Formula; Symmetry; Functional; Rms displacement along one axis (P, 0 K) [pm]; Rms displacement along one axis (P, 300 K) [pm]; Rms displacement along one axis (Ge, 0 K) [pm]; Rms displacement along one axis (Ge, 300 K) [pm]; Rms displacement along one axis (As, 0 K) [pm]; Rms displacement along one axis (As, 300 K) [pm]
monoclinic Cd2Ge2AsP3; C2, no. 5; r²SCAN; 4.9; 9.2; 4.1; 8.8; 4.2; 9.4